Simulation summary

Formula  Theory  Hole barrier from the film into the substrate [eV]  Electron barrier from the substrate into the film [eV]
hexagonal InN (11-20) covered by cubic RbH (100)  r2SCAN+rVV10 with HSE06 band edges  -2.47  0.751